[DFT-r2SCAN] Pt6Rh5Mn (Immm): worst-axis resistivity scaling figure of merit ρ0 × λ = 13.7 ×10⁻¹⁶ Ω m²
[DFT-r2SCAN] Y2FeNi9 (Cmmm): worst-axis resistivity scaling figure of merit ρ0 × λ = 13.2 ×10⁻¹⁶ Ω m², degree of transport spin polarisation = 33 %
[DFT-r2SCAN] Sc4PdZn3 (P4/mmm): worst-axis resistivity scaling figure of merit ρ0 × λ = 14.6 ×10⁻¹⁶ Ω m²
[r2SCAN+rVV10] AuIn6Bi2 (P2/m): worst-axis resistivity scaling figure of merit ρ0 × λ = 30.5 ×10⁻¹⁶ Ω m²
[DFT-r2SCAN] Pt2PdB (Cmcm): worst-axis resistivity scaling figure of merit ρ0 × λ = 13.9 ×10⁻¹⁶ Ω m²
[DFT-r2SCAN] In4Y (Imma): worst-axis resistivity scaling figure of merit ρ0 × λ = 22.2 ×10⁻¹⁶ Ω m²
[DFT-r2SCAN] Al2Pd4MgY (R-3m): worst-axis resistivity scaling figure of merit ρ0 × λ = 15.0 ×10⁻¹⁶ Ω m²
[DFT-r2SCAN] Zn2Au3Ca (Cmcm): worst-axis resistivity scaling figure of merit ρ0 × λ = 26.1 ×10⁻¹⁶ Ω m²
[DFT-r2SCAN] PdF3 (P321): worst-axis resistivity scaling figure of merit ρ0 × λ = 57.9 ×10⁻¹⁶ Ω m², degree of transport spin polarisation = -100 %
[DFT-r2SCAN] Zn5La2Si (Cmcm): worst-axis resistivity scaling figure of merit ρ0 × λ = 36.2 ×10⁻¹⁶ Ω m²
[DFT-r2SCAN] Au8Zn5Ga (I-4): worst-axis resistivity scaling figure of merit ρ0 × λ = 13.0 ×10⁻¹⁶ Ω m²
[DFT-r2SCAN] AgPd4Sc (C2/m): worst-axis resistivity scaling figure of merit ρ0 × λ = 24.9 ×10⁻¹⁶ Ω m²
[DFT-r2SCAN] AgNiMg2 (P4/mmm): worst-axis resistivity scaling figure of merit ρ0 × λ = 11.1 ×10⁻¹⁶ Ω m²
[DFT-r2SCAN] Rh2NiMn (P4/mmm): worst-axis resistivity scaling figure of merit ρ0 × λ = 9.21 ×10⁻¹⁶ Ω m²
[DFT-r2SCAN] SnGaCa (P63/mmc): worst-axis resistivity scaling figure of merit ρ0 × λ = 107 ×10⁻¹⁶ Ω m²
[DFT-r2SCAN] Al4Ba7Si9 (Fmm2): worst-axis resistivity scaling figure of merit ρ0 × λ = 137 ×10⁻¹⁶ Ω m²